tetragonal AgAuGa2Te4 [I-4]
functional: r2SCAN+rVV10
elastic constant C11: 70.7 GPa
elastic constant C12: 45.3 GPa
elastic constant C13: 45.4 GPa
elastic constant C33: 66.4 GPa
elastic constant C44: 25.5 GPa
elastic constant C66: 27.9 GPa

Ir2PdZn8 [Immm]
functional: r2SCAN
elastic constant C44: 53.8 GPa
elastic constant C55: 75.6 GPa
elastic constant C66: 11.7 GPa

HfZr2Cu3Al3 [Amm2]
functional: r2SCAN
elastic constant C11: 201 GPa
elastic constant C12: 104 GPa
elastic constant C13: 98.7 GPa
elastic constant C22: 227 GPa
elastic constant C23: 79.7 GPa
elastic constant C33: 230 GPa

π-SnS
functional: r2SCAN+rVV10
elastic constant C11: 56.1 GPa
elastic constant C12: 12.3 GPa
elastic constant C44: 14.6 GPa